[PET-MAD-S 1.6 (machine-learned potential)] ordered In₀.₈Al₀.₂P [Imm2, orthorhombic]: average volume per atom = 25 Å3/atom
[DFT (r2SCAN)] Ti₃AuC [Cmcm, orthorhombic]: bandwidth of hyperbolic dispersion = 0.00 eV, mean interband ε″ (800–2500 nm) = 37
[DFT (r2SCAN)] Ag₂Au₆Zn [P4₂/mnm, tetragonal]: plasma frequency = 7.22 eV, RMS Fermi velocity = 11.2 ×10⁵ m/s, bulk resistivity × electron mean free path = 11.0 ×10⁻¹⁶ Ω m², minimum unscreened plasma frequency = 6.93 eV, ωp,max = 7.76 eV, ρ × λ (best axis) = 9.62 ×10⁻¹⁶ Ω m²
[DFT (r2SCAN)] Y₇Pt₃ [P6₃mc, hexagonal]: average volume per atom = 27 Å3/atom
[PBEsol+D3(BJ)] Cu₂SiSe₂S [Cmc2₁, orthorhombic] (remark: doubtful: it includes the strain energy of another functional's geometry): formation energy from the elements = -0.3 eV atom⁻¹
[DFT (r2SCAN)] Mn₂Fe₄GeSi [P4̄m2, tetragonal]: resistivity × MFP, worst axis = 10.7 ×10⁻¹⁶ Ω m², transport spin polarisation = 62 %
[r2SCAN+U] Ba₃Mn₂MoO₉ [P3̄m1, trigonal]: Ba 5p electron count per atom (filled states) = 5.9, mean energy of the filled barium 5p states measured from the Fermi level = -11.34 eV, Mn 3d electron count per atom (filled states) = 5.0, mean energy of the filled manganese 3d states measured from the Fermi level = -3.77 eV, Mo 4d electron count per atom (filled states) = 3.4, mean energy of the filled molybdenum 4d states measured from the Fermi level = -5.41 eV
[PET-MAD-S 1.6 (machine-learned potential)] Au₆Cu₂Ga [C2/m, monoclinic], neutral vacant Cu site, 36-atom supercell, elemental reference states: defect formation energy = 0.3 eV
[DFT (r2SCAN)] GdY3O6 [C2]: elastic constant C46 = -0.3 GPa
[DFT (r2SCAN)] PdIn₂SnO₆ [R3, rhombohedral]: ρ = 7.257 g/cm3, mean nearest-neighbour distance = 2.104 Å, cell parameter a = 5.474 Å, c-axis lattice parameter = 14.57 Å, Pd-site bond length averaged over the 6 nearest neighbours = 2.236 Å
[DFT (r2SCAN)] TmCuB₅O₁₀ [Ibam, orthorhombic], 600 K: 50% quantile of the κL-weighted phonon frequency distribution = 91 1/cm, 90% quantile of the κL-weighted phonon frequency distribution = 700 1/cm
[DFT (r2SCAN)] GdPdSn [Pnma, orthorhombic]: mean interband ε″ (800–2500 nm) = 22